Calculated properties

orthorhombic Bi3AsO7 (C2221) / r2SCAN shifted to the HSE06 gap+SOC / onset of direct absorption at 1 per μm 2.92 eV / computed onset above band gap 0.27 eV / onset of direct absorption at 10 per μm 3.43 eV / direct absorption at 589 nm 0.00 per μm / efficiency of an ideal solar cell 0.5 μm thick by direct absorption 5.2 %
orthorhombic Be4Si2O7(OH)2 (Cmc21), electrons as charge carriers / r2SCAN+SOC / Seebeck coefficient at 600 K (doping 1e+18 per cm³) -500 μV/K / Seebeck coefficient at 600 K (doping 1e+19 per cm³) -305 μV/K / Seebeck coefficient at 600 K (doping 1e+20 per cm³) -129 μV/K
Ba2PtAu (P21/m) / DFT-r2SCAN / elastic constant (C46) -1.8 GPa
Ra2YMoO6 (Fm-3m), neutral H interstitial, 30-atom cell / rMS-RPBEl / density of states within about 0.4 eV of the Fermi level 0.339 states/eV per atom
monoclinic LiFeAl2O6 (010) (C2/m), 16.8 Å film / DFT-HSE06 (remark: not the ground state) / computed band gap 2.71 eV
Ca2ZrNi9 (R-3m) / DFT-r2SCAN / states at the Fermi level per eV per atom of its element (Ca 3d) 0.21 / states at the Fermi level per eV per atom of its element (Zr 4d) 0.61 / states at the Fermi level per eV per atom of its element (Ni 3d) 0.65
trigonal TiCr3Ga2C2 (P3m1) / DFT-r2SCAN / electrons per atom (filled shells, Ga 4p) 2.2 / band centre from the Fermi level (filled shells, Ga 4p) -3.21 eV / electrons per atom (filled shells, C 2p) 3.3 / band centre from the Fermi level (filled shells, C 2p) -4.40 eV
rhombohedral lutetium carbodiimide (Lu2(CN2)3) (R-3c), electrons as charge carriers / HSE06+SOC / Seebeck coefficient at 900 K (doping 1e+18 per cm³) -813 μV/K / Seebeck coefficient at 900 K (doping 1e+19 per cm³) -615 μV/K / Seebeck coefficient at 900 K (doping 1e+20 per cm³) -416 μV/K / Seebeck coefficient at 900 K (doping 1e+21 per cm³) -220 μV/K
MgZnMo2N4 (P-3m1) / DFT-r2SCAN / electron density of states mass 2.7 m_e / effective density of conduction states at 300 K 1.1e+20 per cm³ / distance to the next conduction band 0.93 eV / hole mass 0.68 m_e / hole density of states mass 0.69 m_e / effective density of valence states at 300 K 1.4e+19 per cm³
orthorhombic Au2SiS3 (Cmc21) / DD-RSH-CAM / computed band gap 2.96 eV
tetragonal TaW2Mo (P4/mmm) / r2SCAN+SOC / density of states within about 0.4 eV of the Fermi level 0.397 states/eV per atom
BaSrCaFeS6 (F-43m) / optB88-vdW+SOC / density of states within about 0.2 eV of the Fermi level 0.804 states/eV per atom / largest spin moment on one atom 1.984 μB / largest orbital moment on one atom, in size 0.056 μB